Calculated properties

calcite-type GaBO₃; DFT (r2SCAN); vibrational frequency with the highest IR intensity 1249 cm⁻¹; highest infrared intensity among the vibrational modes 2542 km/mol; total IR intensity 4253 km/mol; highest polar LO phonon frequency 1421 cm⁻¹